When GaAlW2O8 in Cm, monoclinic is calculated with DFT (r2SCAN), the conventional cell volume is 243.8 Å³ and the number of formula units Z is 2. We ran DFT (PBEsol) on ZrTiTa12W2 in Fm-3, cubic and found that its unit cell volume is 1145 Å³ and its number of formula units Z is 4. When Si4SeS in P-1 is calculated with rev-vdW-DF2 (remark: doubtful: it relaxed to a cell whose proportions differ from the given one's by over 8%), the unit-cell volume is 265.4 Å³ and the number of formula units Z is 2. When Ba15SrCu32O32 in I-4m2, tetragonal is calculated with hybrid DFT (HSE06), the volume of the conventional unit cell is 2659 Å³ and the number of formula units Z is 2. We ran hybrid DFT (HSE06) on Co3Ge in P6_3/mmc, hexagonal (remark: doubtful) and found that its unit cell volume (8 atoms) is 95.22 Å³. When Cu9In2Ge in P4/mmm, tetragonal is calculated with HISS+SOC, the cell volume (12 atoms) is 163.6 Å³ and the volume per atom is 13.63 Å³. When Cr3Si-type trimolybdenum silicide is calculated with DFT (LDA), the unit cell volume is 112.6 Å³, the number of atoms in the cell is 8 and the volume per atom is 14.08 Å³. We ran DFT (PBEsol) on LuGa4N5 in I4/m, tetragonal and found that its volume of the unit cell is 205.9 Å³ and its number of atoms in the cell is 20. We ran DFT (PBEsol) on MoAu3 in Fm-3m (remark: not the ground state; doubtful) and found that its unit cell volume (16 atoms) is 265.8 Å³. We ran PBE+D3(BJ) on zirconium molybdate in P-3m1, trigonal and found that its volume of the conventional unit cell (Z = 1) is 177.2 Å³. We ran DFT (PBEsol) on Au8In3Sn in R3m, rhombohedral and found that its unit cell volume (hexagonal axes, 36 atoms) is 715.3 Å³. We ran DFT (r2SCAN) on MoNi5 in C2/m and found that its conventional cell volume is 134.2 Å³ and its number of atoms in the cell is 12. We ran r2SCAN+rVV10 on CdInAsTe in Pmn2_1, orthorhombic and found that its volume of the conventional unit cell is 249.4 Å³, its number of formula units Z is 2 and its volume per atom is 31.17 Å³. We ran r2SCAN+SOC on RhAl3 in C2/c, monoclinic and found that its unit-cell volume (16 atoms) is 232.5 Å³. We ran DFT (PBEsol) on Ga2NP in P3m1, trigonal and found that its conventional cell volume (Z = 1) is 62.05 Å³. When CuMgAlAs2 in Pmmm, orthorhombic is calculated with DFT (PBE), the conventional cell volume is 113.1 Å³, the number of atoms in the cell is 5 and the volume per atom is 22.62 Å³.